Computed values

Bi2La (space group Cmcm) by r2SCAN+rVV10 => N(EF) with SOC 0.43 per eV per atom
BGaNbTa (space group P-3m1) by r2SCAN meta-GGA => N(EF) with SOC 0.23 per eV per atom
Ni8Sn2Zn (space group Immm) by r2SCAN meta-GGA => N(EF) with SOC 0.86 per eV per atom
AuRh3Y4 (space group P4/mmm) by r2SCAN meta-GGA => N(EF) with SOC 0.59 per eV per atom
MnNbTa (space group I4mm) by r2SCAN meta-GGA => N(EF) with SOC 0.39 per eV per atom, cohesive energy Ec including the spin-orbit interaction 5.71 eV atom⁻¹
C2CoYb (space group Amm2) by r2SCAN meta-GGA => N(EF) with SOC 0.57 per eV per atom
C2SSbTi4 (space group P-6m2) by r2SCAN meta-GGA => N(EF) with SOC 0.43 per eV per atom
SnTiZr2 (space group P4/mmm) by r2SCAN meta-GGA => N(EF) with SOC 0.87 per eV per atom